Calculated properties

crystal, symmetry, theory, result
C12H10Cl2N6O8, P-1, r2SCAN+rVV10 shifted to the HSE06 gap, RI (long-wavelength limit) 1.77; electronic dielectric constant 3.14; real refractive index (589 nm) 1.83; long-wavelength Δn 0.429; birefringence at 589 nm 0.497; Abbe number Vd 15
Ba1 Br8 Mn1 Sn2, P-1, r2SCAN+U+rVV10 shifted to the HSE06 gap, RI (long-wavelength limit) 2.15; electronic dielectric constant 4.62; real refractive index (589 nm) 2.25; long-wavelength Δn 0.074; birefringence at 589 nm 0.100; Abbe number Vd 15
Bi2 O21 S6, P-1, r2SCAN shifted to the HSE06 gap, RI (long-wavelength limit) 1.73; electronic dielectric constant 3.00; real refractive index (589 nm) 1.75; long-wavelength Δn 0.028; birefringence at 589 nm 0.030; Abbe number Vd 48
Bi6 Cr1 O12, R-3, r2SCAN shifted to the HSE06 gap, RI (long-wavelength limit) 3.15; electronic dielectric constant 9.94; long-wavelength Δn 0.402; birefringence at 589 nm 2.156; energy at which direct absorption first reaches 1 per micrometre 1.40 eV
CsOsWO6, Imma, r2SCAN shifted to the HSE06 gap, RI (long-wavelength limit) 2.51; electronic dielectric constant 6.28; real refractive index (589 nm) 3.06; long-wavelength Δn 0.452; birefringence at 589 nm 1.171; energy at which direct absorption first reaches 1 per micrometre 2.19 eV
CsRbZrO3, C2/c, r2SCAN shifted to the HSE06 gap, RI (long-wavelength limit) 1.77; electronic dielectric constant 3.14; real refractive index (589 nm) 1.80; long-wavelength Δn 0.070; birefringence at 589 nm 0.073; Abbe number Vd 40
C11H11F3N2O3S, P-1, r2SCAN+rVV10 shifted to the HSE06 gap, RI (long-wavelength limit) 1.68; electronic dielectric constant 2.81; real refractive index (589 nm) 1.71; long-wavelength Δn 0.301; birefringence at 589 nm 0.344; Abbe number Vd 26
F2 Xe1, I4/mmm, r2SCAN+rVV10 shifted to the HSE06 gap, RI (long-wavelength limit) 1.72; electronic dielectric constant 2.96; real refractive index (589 nm) 1.75; long-wavelength Δn 0.600; birefringence at 589 nm 0.650; Abbe number Vd 33